Calculated properties

Task: estimate the HSE12s result for Sc5SiSeS3 [Cm].
Answer: unit cell volume 372.3 Å³, number of formula units Z 2 and volume per atom 18.62 Å³

Task: estimate the r2SCAN+D3(BJ) result for COTe [#160] (remark: doubtful: two programs disagree under rev-vdW-DF2).
Answer: unit cell volume (hexagonal axes) 242.6 Å³, number of formula units Z 3 and volume per atom 26.95 Å³

Task: estimate the r2SCAN+D4 result for AgMgZnGaS₄ [#82].
Answer: unit cell volume 336.5 Å³ and number of atoms in the cell 16

Q: What does GGA-PBE give for PdPtTe₂ [#164]?
A: The unit cell volume (Z = 1) is 88.78 Å³.